{"compound": "La₂O₂S (0001) (P3̄m1) covered by Zr₂Ni (211) (I4/mcm)", "method": "r2SCAN+rVV10", "minimum distance across the interface d_min [angstrom]": 2.08, "interface dipole barrier [eV]": 1.83}
{"compound": "Si (100) (Fd3̄m) covered by K₂Pt (111) (Fm3̄m)", "method": "r2SCAN+rVV10", "minimum distance across the interface d_min [angstrom]": 2.29, "interface dipole barrier [eV]": -3.06}
{"compound": "P4/nmm HfSiS(001) on I4/mmm Ca4Bi2O(001)", "method": "r2SCAN+rVV10", "minimum distance across the interface d_min [angstrom]": 2.97, "interface dipole barrier [eV]": 0.620}
{"compound": "BaTiO₃ (100) (Amm2) covered by ZrSi₂ (010) (Cmcm)", "method": "r2SCAN+rVV10", "minimum distance across the interface d_min [angstrom]": 2.15}
{"compound": "Sc₂O₂S (0001) (P6₃/mmc) covered by C (100) (Fd3̄m)", "method": "r2SCAN+rVV10", "minimum distance across the interface d_min [angstrom]": 1.42}
{"compound": "Bi₂Te₂Se (0001) (R3̄m) covered by VB₂ (101̄1) (P6/mmm)", "method": "r2SCAN+rVV10", "minimum distance across the interface d_min [angstrom]": 2.58}
{"compound": "InSe (0001) (P6₃/mmc) covered by Cr (100) (Im3̄m)", "method": "r2SCAN+rVV10", "minimum distance across the interface d_min [angstrom]": 2.49, "interface dipole barrier [eV]": -1.36}
{"compound": "ZnO (112̄0) (P6₃mc) covered by Cu₃VS₄ (100) (P4̄3m)", "method": "r2SCAN+rVV10", "minimum distance across the interface d_min [angstrom]": 1.88}
{"compound": "UO₂F₂ (0001) (R3̄m) covered by CrSb (0001) (P6₃/mmc)", "method": "r2SCAN+rVV10", "minimum distance across the interface d_min [angstrom]": 1.94, "interface dipole barrier [eV]": -3.36}
{"compound": "Ba₂HfS₄ (001) (I4/mmm) covered by YB₄ (001) (P4/mbm)", "method": "r2SCAN+rVV10", "minimum distance across the interface d_min [angstrom]": 1.85, "interface dipole barrier [eV]": 1.68}
{"compound": "P4/mmm TiAl(110) on I4/mmm SnF4(001)", "method": "r2SCAN+rVV10", "minimum distance across the interface d_min [angstrom]": 1.79, "interface dipole barrier [eV]": -2.72}
{"compound": "P63/mmc Tc(0001) on P-6m2 InSe(0001)", "method": "r2SCAN+rVV10", "minimum distance across the interface d_min [angstrom]": 2.58, "interface dipole barrier [eV]": 0.35}
{"compound": "NbAs (001) (I4₁md) covered by MoB (001) (I4₁/amd)", "method": "r2SCAN+rVV10", "minimum distance across the interface d_min [angstrom]": 2.30}
{"compound": "Ba₂Bi₂O₅ (100) (P2₁/c) covered by V₃B₄ (001) (Immm)", "method": "r2SCAN+rVV10", "minimum distance across the interface d_min [angstrom]": 1.71, "interface dipole barrier [eV]": 0.48}
{"compound": "Cmcm TaB(010) on Fd-3m Ag2MoO4(110)", "method": "r2SCAN+rVV10", "minimum distance across the interface d_min [angstrom]": 1.94, "interface dipole barrier [eV]": -0.284}
{"compound": "CuScS₂ (112̄0) (P3m1) covered by LiGa (110) (Fd3̄m)", "method": "r2SCAN+rVV10", "minimum distance across the interface d_min [angstrom]": 2.29, "interface dipole barrier [eV]": -0.17}
{"compound": "Sr₄As₂O (001) (I4/mmm) covered by W₂B (001) (I4/mcm)", "method": "r2SCAN+rVV10", "minimum distance across the interface d_min [angstrom]": 2.75, "interface dipole barrier [eV]": 3.23}
{"compound": "Ag₂O (110) (Pn3̄m) covered by SrGa₄O₇ (001) (C2/c)", "method": "r2SCAN+rVV10", "minimum distance across the interface d_min [angstrom]": 1.88}
{"compound": "Al₂O₃ (0001) (R3̄c) covered by Sb₂Te (0001) (P3̄m1)", "method": "r2SCAN+rVV10", "minimum distance across the interface d_min [angstrom]": 2.84, "interface dipole barrier [eV]": -0.02}
{"compound": "K₃OI (100) (Pm3̄m) covered by Cu (100) (Fm3̄m)", "method": "r2SCAN+rVV10", "minimum distance across the interface d_min [angstrom]": 1.95, "interface dipole barrier [eV]": 3.57}
{"compound": "F-43m BeSe(110) on Cmc21 Bi2SiO5(100)", "method": "r2SCAN+rVV10", "minimum distance across the interface d_min [angstrom]": 1.53}
{"compound": "GeSb₂Te₄ (0001) (R3̄m) covered by Cu₃NbS₄ (110) (P4̄3m)", "method": "r2SCAN+rVV10", "minimum distance across the interface d_min [angstrom]": 2.49}
{"compound": "BaMoO₄ (001) (I4₁/a) covered by SrRuO₃ (010) (Pnma)", "method": "r2SCAN+rVV10", "minimum distance across the interface d_min [angstrom]": 2.08, "interface dipole barrier [eV]": 0.83}
{"compound": "P63/mmc NiAs(10-10) on P42/nmc ZrO2(100)", "method": "r2SCAN+rVV10", "minimum distance across the interface d_min [angstrom]": 1.89, "interface dipole barrier [eV]": 2.22}